Calculated properties

YZrSe2 [R-3m], wavelength: 633, thickness: 10 / PBEsol, from the optical spectrum / ħω_p (Drude) 5.77 eV
TiNbC [P3m1, trigonal] / r2SCAN+SOC / N(E) within ~0.2 eV of E$_{F}$ 0.940 states/eV per atom / average Fermi velocity 2.705 10⁵ m/s
ScLuIn$_{2}$O$_{6}$ [I-42m, tetragonal] / r2SCAN / hole conductivity effective mass (directional harmonic mean) 0.787 m_e
SrMg$_{2}$As$_{2}$ [P-3m1, trigonal] / HSE06@PBE / calculated VBM–CBM gap 1.97 eV
K$_{2}$RuBr$_{6}$ [C2/m, monoclinic] / r2SCAN+rVV10 / density ρ 4.14 g/cm³ / energy relative to the most stable decomposition products -59 meV per atom / cohesion energy 3.07 eV/atom
DyReSi$_{2}$ [Cmcm, orthorhombic] / r2SCAN / density ρ 9.44 g/cm³ / energy relative to the most stable decomposition products 114 meV per atom / electronic density of states at the Fermi level N(E$_{F}$) 0.44 per eV per atom
HfTaSi [Ima2, orthorhombic] / PBEsol / length of lattice vector a 5.106 angstrom / unit cell dimension b 6.299 angstrom / c-axis lattice parameter 6.288 angstrom / density ρ 12.73 g/cm³ / mean NN distance 2.638 angstrom
CaSnN2 [I-42d] / a calculation of effective masses (r2SCAN on HSE06's structure, without spin-orbit coupling) / average hole effective mass (r2SCAN) 1.35 m_e / electron density-of-states effective mass 0.28 m_e / minimum directional electron effective mass 0.23 m_e / largest principal value of the conduction-band effective mass tensor 0.32 m_e / vertical energy gap from the conduction band edge to the next band up 2.80 eV / valence-band DOS effective mass 2.64 m_e
RuC3O3Br2 [C2/m] / r2SCAN+rVV10 / density ρ 3.37 g/cm³ / energy relative to the most stable decomposition products 47 meV per atom / cohesion energy 5.36 eV/atom
Y$_{2}$CuO$_{4}$ [I4/mmm, tetragonal], double counting: following, kelvin: 600 / PBEsol+DMFT at 600 K, paramagnetic / paramagnetic DMFT band gap 0.0 eV / largest PM-state long-lived site magnetic moment along one axis calculated with DMFT 0.3 μB / largest instantaneous local magnetic moment along one axis from DMFT 0.81 μB
ilmenite-type MgSnO$_{3}$ / PET-OMAD-S (machine-learned potential) / elastic constant C$_{44}$ 70.87 GPa / highest Γ-point phonon frequency of the simulation cell 609.8 cm^-1 / Poisson's ratio (Hill) 0.281 / aggregate compressional wave velocity V$_{P}$ 6.685 km s⁻¹ / S-wave velocity of the polycrystalline material 3.691 km s⁻¹ / Debye temperature derived from elastic moduli 544.9 K
Ag$_{2}$Se [Fm-3m, cubic] / PBEsol / formation energy 0.01 eV/atom [experiment: Ag2Se (α, P212121): formation enthalpy = -0.134 eV/atom (298 K, from 1045-1166 K vapour pressures, torsion Knudsen)]